crystal & symmetry & theory & result \\
\hline
Na$_{2}$AgCdCl$_{5}$ & Cmc2$_{1}$ & r2SCAN+rVV10 & ⟨q$_{Bader}$⟩(Na) 0.89 e; ⟨q$_{Bader}$⟩(Ag) 0.59 e; ⟨q$_{Bader}$⟩(Cd) 1.21 e; ⟨q$_{Bader}$⟩(Cl) -0.72 e \\
V$_{2}$WPt$_{8}$ & C2/m & DFT (r2SCAN) & ⟨q$_{Bader}$⟩(V) 1.35 e; ⟨q$_{Bader}$⟩(W) 1.43 e; ⟨q$_{Bader}$⟩(Pt) -0.52 e \\
LaYNiIr & Amm2 & DFT (r2SCAN) & ⟨q$_{Bader}$⟩(La) 1.27 e; ⟨q$_{Bader}$⟩(Y) 1.61 e; ⟨q$_{Bader}$⟩(Ni) -1.02 e; ⟨q$_{Bader}$⟩(Ir) -1.86 e \\
CuCrTiS4 & P2 & DFT (r2SCAN) & ⟨q$_{Bader}$⟩(Cu) 0.65 e; ⟨q$_{Bader}$⟩(Cr) 1.38 e; ⟨q$_{Bader}$⟩(Ti) 1.85 e; ⟨q$_{Bader}$⟩(S) -0.97 e \\
MgRu$_{6}$P$_{4}$ & P$\bar{6}$m2 & DFT (r2SCAN) & ⟨q$_{Bader}$⟩(Mg) 1.66 e; ⟨q$_{Bader}$⟩(Ru) -0.02 e; ⟨q$_{Bader}$⟩(P) -0.38 e \\
C$_{15}$H$_{10}$BrHgI$_{2}$N$_{3}$O & P2$_{1}$/m & r2SCAN+rVV10 & ⟨q$_{Bader}$⟩(Hg) 0.52 e; ⟨q$_{Bader}$⟩(C) 0.27 e; ⟨q$_{Bader}$⟩(O) -1.21 e; ⟨q$_{Bader}$⟩(N) -1.31 e; ⟨q$_{Bader}$⟩(H) 0.13 e; ⟨q$_{Bader}$⟩(I) -0.27 e \\
Na$_{5}$Sr$_{3}$ & P4/mmm & DFT (r2SCAN) & ⟨q$_{Bader}$⟩(Sr) -0.21 e \\
LaYSn$_{6}$ & P4/mmm & DFT (r2SCAN) & ⟨q$_{Bader}$⟩(La) 1.35 e; ⟨q$_{Bader}$⟩(Y) 1.57 e; ⟨q$_{Bader}$⟩(Sn) -0.49 e \\
NdCdGa & P$\bar{6}$2m & DFT (r2SCAN) & ⟨q$_{Bader}$⟩(Nd) 1.36 e; ⟨q$_{Bader}$⟩(Cd) -0.35 e; ⟨q$_{Bader}$⟩(Ga) -1.02 e \\
Ba3ZnIr2O9 & P63/mmc & DFT (r2SCAN) & ⟨q$_{Bader}$⟩(Ba) 1.62 e; ⟨q$_{Bader}$⟩(Zn) 1.45 e; ⟨q$_{Bader}$⟩(Ir) 1.89 e; ⟨q$_{Bader}$⟩(O) -1.12 e \\
MnIn$_{2}$F$_{8}$ & C2/m & r2SCAN+U & ⟨q$_{Bader}$⟩(Mn) 1.69 e; ⟨q$_{Bader}$⟩(In) 2.23 e; ⟨q$_{Bader}$⟩(F) -0.77 e \\
NbVO$_{5}$ & Pnma & DFT (r2SCAN) & ⟨q$_{Bader}$⟩(Nb) 2.97 e; ⟨q$_{Bader}$⟩(V) 2.32 e; ⟨q$_{Bader}$⟩(O) -1.06 e \\